Calculated properties

| Compound | Space group | Functional | Mean atomic volume [Å³/atom] |
|---|---|---|---|
| monoclinic Al1 Ni6 V3 | P2_1/m | r2SCAN | 11.4 |
| ε-Fe5Al8 | - | r2SCAN | 13.2 |